DFT-HSE06 predicts that Cs4KCuO2S (P4/mmm) has a volume of the conventional unit cell of 306.4 Å³ and a number of formula units Z of 1.

r2SCAN+rVV10 gives GaOF (Pmmn) a cell volume of 63.66 Å³ and a number of atoms in the cell of 6.

HSEsol predicts that strontium iodide (SrI₂) (Pbca) has a unit cell volume (Z = 8) of 975.1 Å³ and a volume per atom of 40.63 Å³.

DFT-r2SCAN gives intermetallic CaAuSn (Imm2) a unit-cell volume of 288.1 Å³ and a number of formula units Z of 4.

r2SCAN+rVV10 gives CaAg₂GeSe₄ (I222) a cell volume V (Z = 2) of 389.8 Å³.

DFT-r2SCAN gives LiNO₃ (P6₁22) a unit cell volume (Z = 6) of 514.5 Å³.

SevenNet-0 (machine-learned potential) gives MgCu2-type LaCo₂ a cell volume of 394.2 Å³ and a number of formula units Z of 8.

DFT-HSE06 gives zinc-blende BeSe (F-43m) a conventional cell volume (8 atoms) of 136.6 Å³.

r2SCAN+rVV10 gives Li4BaTe3 (R-3m) a cell volume (hexagonal axes) of 673.2 Å³ and a number of formula units Z of 3.

DFT-r2SCAN gives YTaN2 (P63/mmc) a unit-cell volume (8 atoms) of 96.43 Å³.

DFT-PBEsol predicts that barium zirconium tin oxide (Ba₃ZrSn₂O₉) (P3̄m1) has a unit cell volume (15 atoms) of 212.8 Å³.

MACE-MPA-0 (machine-learned potential) predicts that Al₄SbN₃ (Cm) has a volume of the unit cell (16 atoms) of 245.7 Å³ and a volume per atom of 15.36 Å³.